Computed values

crystal, space group, method, result
hexagonal C2GePV4, P-6m2, DFT-r2SCAN, average Bader charge of V 1.33 e; average Bader charge of Ge -0.77 e; average Bader charge of C -1.75 e; average Bader charge of P -1.07 e
tetragonal AsHfNi5, P4/mmm, DFT-r2SCAN, worst-axis resistivity scaling figure of merit ρ0 × λ 27.8 ×10⁻¹⁶ Ω m²